Compound; Space group; Case; Method; Remark; Average V–O bond length [Å]; Average Ru–O bond length [Å]
V0.75Ru0.25O2; Pmma, orthorhombic; random-alloy phase; r2SCAN+U; The cell didn't keep the structure that is given, since the atoms of one kind of site moved 0.13 Å together, so its values are those of a distorted form; 1.94; 1.97